Calculated properties

PBE predicts that Ga4Al4Sb5As3 (P3m1, #156) has a unit cell volume of 442.2 Å³ and a number of formula units Z of 1.
r²SCAN predicts that Pt3Th (Pm-3m, #221) has a unit cell volume of 74.99 Å³ and a number of atoms in the cell of 4.
rev-vdW-DF2 gives Cu2MgO3 (P4mm, #99) a unit cell volume of 149.2 Å³, a number of formula units Z of 2 and a volume per atom of 12.43 Å³.
vdW-DF3-opt1 predicts that ordered Sn0.5Ge3.5C (I-4m2, #119) has a unit cell volume (20 atoms) of 383.2 Å³.
AM05 predicts that Rh3Ir (Pm-3m, #221) has a unit cell volume (Z = 1) of 54.16 Å³.
HISS predicts that K2RbCsI4 (P2/m, #10) has a unit cell volume of 397.4 Å³, a number of formula units Z of 1 and a volume per atom of 49.68 Å³.
r2SCAN+U gives CrNaF4 (P21/c, #14) a unit cell volume (Z = 4) of 297.8 Å³.
r²SCAN gives K2Li4SrGe24P24 (P4/m) a unit cell volume (55 atoms) of 1266 Å³ and a volume per atom of 23.02 Å³.
BEEF-vdW gives NbLaCa2O6 (I4/m, #87) a unit cell volume (Z = 2) of 297.9 Å³.
MACE-MPA-0 (machine-learned potential) gives PtLaGe3 (I4mm, #107) a unit cell volume (Z = 2) of 206.5 Å³.
r2SCAN+rVV10 predicts that Sn2Al2Ba3 (Immm, #71) has a unit cell volume of 497.3 Å³ and a number of atoms in the cell of 14.
r2SCAN-L gives Cu2Ta2Si2AsP (P4mm, #99) a unit cell volume of 117.6 Å³ and a number of atoms in the cell of 8.